Calculated properties

Within GGA-PBEsol, intermetallic PtCuAl3 (P3m1) is found to have a unit cell volume (5 atoms) of 76.68 Å³.
RbCu2PaS4 (Cmcm) was studied in r2SCAN meta-GGA, where its unit cell volume (Z = 4) equals 783.0 Å³.
Within r2SCAN meta-GGA, intermetallic AuAgIn (F-43m) is found to have a unit cell volume (12 atoms) of 266.0 Å³ and a volume per atom of 22.17 Å³.
Within GGA-PBEsol, BST50 (P4/mmm) is found to have a unit cell volume (10 atoms) of 121.5 Å³ and a volume per atom of 12.15 Å³.
CsYBr3 (P63/mmc) was studied in r²SCAN+rVV10, where its unit cell volume (Z = 2) equals 345.9 Å³.
the manganese oxide Mn9O10 (P2) was studied in r²SCAN+U, where its unit cell volume (19 atoms) equals 257.3 Å³.
Within HSE06 hybrid DFT, Ir6SiGe (I-42m) is found to have a unit cell volume of 220.8 Å³ and a number of formula units Z of 2.
magnesium hydride (Pnma) was studied in r2SCAN meta-GGA, where its unit cell volume (12 atoms) equals 97.80 Å³.
B2 cobalt aluminide (Pm-3m) was studied in r²SCANh, where its unit cell volume (2 atoms) equals 23.16 Å³ and its volume per atom equals 11.58 Å³.
Within r2SCAN meta-GGA, the yttrium zirconium nitride Y3Zr5N8 (R-3m) is found to have a unit cell volume (hexagonal axes, Z = 3) of 617.3 Å³.
Within r2SCAN meta-GGA, Ag13Al3 (Amm2) is found to have a unit cell volume of 539.2 Å³, a number of atoms in the cell of 32 and a volume per atom of 16.85 Å³.
the nickel zinc boride Ni2ZnB2 (Cmmm) was studied in r2SCAN meta-GGA, where its unit cell volume (Z = 2) equals 90.80 Å³.